formula; symmetry; theory; cell volume V (hexagonal axes, 30 atoms) [Å³]
SrSnZr2O6; R3; PET-OMAD-S (machine-learned potential); 463.4